compound	symmetry	case	method	remark	result
ordered Ga0.2Al0.8P	P63mc	spin-paired calculation	r2SCAN+rVV10	-	formation energy per atom -0.68 eV atom⁻¹
Hf2InP	R-3m	-	DFT-r2SCAN	-	DOS(EF) (with SOC) 0.28 per eV per atom
Ru5InSi4	P4/mmm	-	DFT-r2SCAN	metallic, and in good metals electrons carry most of the heat	K/μ 2.65; vl 6.23 km/s; transverse acoustic velocity 3.12 km/s; vm 3.50 km/s; ΘD 441 K; κL,min 1.2 W/mK
ordered W0.5Mo0.5Se2	P-3m1	-	r2SCAN and r2SCAN+rVV10	-	max. polar LO freq. 355 1/cm
SrWF5	C2/c	-	r2SCAN+U and HSE06	-	max. polar LO freq. 590 1/cm
Ra2YbBiO6	Fm-3m	-	DFT-r2SCAN	-	mean Bader basin volume V_Bader of Ra 25.9 Å3; mean Bader basin volume V_Bader of Yb 11.8 Å3; mean Bader basin volume V_Bader of Bi 12.2 Å3; mean Bader basin volume V_Bader of O 14.2 Å3
K3Na2SnBi3	Ibca	-	DFT-HSE06	-	calculated smallest valence-to-conduction band separation at the same k-point 0.46 eV; calculated band gap with SOC 0.00 eV
MnIr2Ge	Fm-3m	-	WC	-	calculated band gap 0.00 eV
GaAl2VO6	R3	-	r2SCAN+U	-	maximum spin moment within an atomic sphere 1.53 Bohr magnetons
CsKVS3	C2/m	-	r2SCAN+rVV10	-	Cs 5p PDOS per atom integrated over occupied states 6.0; barycentre of the filled part of the Cs 5p band referenced to the valence band edge Ev -8.60 eV; K 3p PDOS per atom integrated over occupied states 6.0; barycentre of the filled part of the K 3p band referenced to the valence band edge Ev -14.06 eV; V 3d PDOS per atom integrated over occupied states 3.8; barycentre of the filled part of the V 3d band referenced to the valence band edge Ev -2.71 eV
Ce4N2Se3	C2/c	evaluated at temperature T = 600 K	DFT-r2SCAN	-	third-order force as a percentage of the second-order force for classical thermal displacements 22; percent 4-phonon contribution to τ⁻¹ of heat-carrying phonons 14; percentage contribution of tunneling to thermal conductivity 17
ordered Mg0.2Zn0.8Te	P3m1	-	r2SCAN + SOC	-	energy separation of the spin-split valence bands 0.00 meV; conduction-band spin splitting Δc 0.00 meV; conduction band spin splitting parameter αc 0.17 eV Å
GeHfO4	C2221	-	SevenNet-l3i5 (machine-learned potential)	-	lowest optical phonon frequency at Γ (imaginary shown as negative) -40.43 1/cm
Fd-3m LaNi2(110) on Pnma GdGaO3(100)	-	-	r2SCAN+rVV10	this method failed a lab check: work of separation	interface separation energy 2.33 J/m²
Sn(NH2)2F2	C2/m	at 300 K	r2SCAN+rVV10	-	third-order force as a percentage of the second-order force for classical thermal displacements 19
amorphous Al2O3-ZrO2 (33.3 mol% ZrO2, balance Al2O3)	-	-	r2SCAN+rVV10	a learned potential made the glass	mass density 3.781 g cm⁻³; E 148.882 GPa; average cation coordination 5.022; average distance between bonded atoms 1.892 Å; E_form -3.315 eV atom⁻¹
BaSr2Ti2O7	I4/mmm	free holes	HSE06 + SOC	-	S (900 K, doping 1e+18 cm⁻³) 842 uV/K; S (900 K, doping 1e+19 cm⁻³) 643 uV/K; S (900 K, doping 1e+20 cm⁻³) 446 uV/K; S (900 K, doping 1e+21 cm⁻³) 259 uV/K
norsethite BaMg(CO3)2	R-3c	Cl on the O site, at the allowed chemical potentials that minimize its formation energy	r2SCAN with HSE06 band edges	further charges may be stable	defect formation energy E^f for a mid-gap Fermi level 3.20 eV
V6Fe12Ga5Ge	Pmmm	-	DFT-r2SCAN	-	bulk elastic modulus 160 GPa
amorphous Zr0.3333O0.6667	-	Cu on the Zr site, mean value for the sites sampled	DFT-r2SCAN	the same calculation in HSE06 failed its lab check; a learned potential made the glass	(−/2−) level relative to the valence band maximum 1.19 eV; (2−/3−) level relative to the valence band maximum 2.67 eV; (0/2−) level relative to the valence band maximum 0.78 eV
ZnMnSn2O6	R3	evaluated at temperature T = 600 K	r2SCAN+U	-	median mean free path of heat-carrying phonons 21 nm; median group velocity of heat-carrying phonons 3.1 km/s; median τ of heat-carrying phonons 4.9 ps
Ta3W2B5	Cmcm	-	a learned potential, harmonic, on a structure that the potential relaxed and DFT didn't	-	wavenumber of the lowest-lying q = 0 optical phonon computed with an ML potential (negative for an unstable mode) 131 1/cm; highest zone-centre mode wavenumber from an ML force field neglecting LO/TO splitting 658 1/cm; lowest cell-doubling zone-boundary phonon frequency (MLIP, imaginary modes shown as negative) 77 1/cm; imaginary soft-mode frequency from an ML potential (most negative value, 0 if none) 0 1/cm; upper limit of the phonon spectrum predicted by an ML potential 689 1/cm; first moment of the normalised phonon DOS from a machine-learned potential 370 1/cm
Ti3W2ReSi12	C222	gap: HSE06, wavelength: 365, period: 100, width: 30, height: 135	r2SCAN, with independent particles	-	film refractive index at 365 nm 4.02; imaginary refractive index k of the film at 365 nm 2.45
wurtzite GaN	P63mc	defect pair of a Ga vacancy defect and Ca on the Ga site	DFT-HSE06	Ca_Ga–v_Ga(+2) can rearrange into a lower defect; the host may rearrange around Ca_Ga–v_Ga(+2); Ca_Ga–v_Ga(+1) can rearrange into a lower defect; the host may rearrange around Ca_Ga–v_Ga(+1); Ca_Ga–v_Ga can rearrange into a lower defect	(2+/+) level relative to the valence band maximum 0.38 eV; (2+/+) level's depth below the conduction band minimum 2.81 eV
Cd2ZnTe2Se	Cmc21	-	r2SCAN+rVV10	-	bulk elastic modulus 49 GPa
CaPS4	P-1	-	r2SCAN+rVV10	-	bulk elastic modulus 17 GPa
RuPtCoNi5	P4/mmm	-	WC	-	density of states within about 0.2 eV of the Fermi energy 1.573 states/eV per atom; spin polarisation of the electronic states near the Fermi level -13.98 %; largest local magnetic moment (spin contribution) 1.792 Bohr magnetons
MgIn2Te4	I-4	-	r2SCAN+rVV10 and r2SCAN	-	largest longitudinal piezoelectric stress constant 0.17 C/m2; effective d33 along the optimum direction 4.1 pC/N; max. piezo charge constant d (shear mode) 7.9 pC/N; magnitude of the piezoelectric charge constant under hydrostatic pressure 0.0 pC/N; piezoelectric voltage constant g33 maximized over crystal orientation 44.8 mV m/N; maximum thickness-mode electromechanical coupling coefficient k_t² 0.6 %
LuFe6Co4Si2	Immm	-	DFT-r2SCAN	-	ρ 8.19 g cm⁻³; energy relative to the most stable decomposition products 112 meV per atom; energy of cohesion 4.92 eV atom⁻¹; Fermi-level density of states 0.66 per eV per atom
C4H10BaN8O6	P-1	-	r2SCAN+rVV10	-	bulk elastic modulus 25 GPa
YCuS2	Pnma	-	SOGGA	doubtful: it includes the strain energy of another functional's geometry	formation energy per atom -1.38 eV atom⁻¹
Li2MnSiS4	I-4	-	DFT-r2SCAN	-	n-type DOS effective mass 3.4 m0; effective density of states in the conduction band at 300 K 1.6e+20 cm^-3; energy offset of the next same-spin conduction band 0.08 eV; mh* 3.9 m0; valence band DOS mass 3.0 m0; effective valence band density of states (300 K) 1.3e+20 cm^-3